crystal & space group & functional & wavenumber of the lowest-lying optical phonon at the Brillouin zone centre (negative if imaginary) [cm⁻¹] \\
\hline
As$_{4}$BaSn$_{4}$Sr & P2/m, no. 10 & rVV10 & 54.31 \\